First-principles data

Calculations on orthorhombic CaSn₂O₃ in Pnma with AMSET without the carriers' screening of phonons (r²SCAN's bands fitted to HSE06's, with spin-orbit coupling) yield a mobility of holes at 600 K by AMSET of 8 cm²/(V s), a peak power factor with holes at 600 K by AMSET of 3.7 μW/(cm K²), a Seebeck coefficient with 10¹⁹ holes per cm³ at 600 K by AMSET of 380 μV/K, a peak figure of merit with holes at 600 K for an assumed lattice of 0.20, a mobility of holes at 600 K by AMSET along the second-best axis of 10 cm²/(V s) and a rate at which polar phonons scatter holes in the pure crystal at 600 K of 248.2 per ps.

Calculations on MgNb4O10 in P1 with AMSET without the carriers' screening of phonons (r²SCAN's bands fitted to HSE06's, with spin-orbit coupling) yield a mobility of holes at 600 K by AMSET of 1 cm²/(V s), a peak power factor with holes at 600 K by AMSET of 3.0 μW/(cm K²), a Seebeck coefficient with 10¹⁹ holes per cm³ at 600 K by AMSET of 520 μV/K, a peak figure of merit with holes at 600 K for an assumed lattice of 0.17, a mobility of holes at 600 K by AMSET along the second-best axis of 1 cm²/(V s) and a rate at which polar phonons scatter holes in the pure crystal at 600 K of 323.7 per ps.